ThNi3Pd2 in Cmmm by DFT (r2SCAN) => volume of the conventional unit cell 185.8 Å³, number of formula units Z 2
Sr2ZrTiO6 in I4/m by SevenNet-l3i5 (machine-learned potential) => volume of the conventional unit cell 266.1 Å³, number of formula units Z 2